| Compound | Symmetry | Theory | Bulk elastic modulus [GPa] |
|---|---|---|---|
| C₁₅H₆CuN₇S | Pmn2₁ | r2SCAN+rVV10 | 17 |
| Au₆MgAl | Fm3̄m | PET-OMat-S (machine-learned potential) | 122 |
| Cu₁₅O₁₂(AsO₄)₂ | P1̄ | r2SCAN meta-GGA | 149 |
| Cu2CdSiSe3S | Cm | r2SCAN meta-GGA | 70 |
| Ba3Cu2O4Cl2 | Pmma | r2SCAN meta-GGA | 60 |
| TiV₂Mn | Immm | r2SCAN meta-GGA | 191 |
| Sr₂MgAsP | Cmc2₁ | r2SCAN+rVV10 | 47 |
| PdSi₂ | Fm3̄m | GGA-PBEsol | 146 |
| Ta₃W₄ | I4/mmm | EAM (force field) | 252 |
| MgBe₂F₆ | P3̄1m | PET-MAD-S 1.6+D3(BJ) (machine-learned potential) | 133 |
| ScIrGa₃ | Pm3̄m | r2SCAN meta-GGA | 138 |
| Ni₅AlSe₈ | F4̄3m | r2SCAN meta-GGA | 82 |
| Al₂BiP | I4̄2d | r2SCAN+rVV10 | 66 |
| Ti2Cr2C3 | R-3m | r2SCAN meta-GGA | 162 |
| Ti₂IrIn | P4/mmm | r2SCAN meta-GGA | 141 |
| BaRu₂Ga₆ | I4/mmm | r2SCAN meta-GGA | 83 |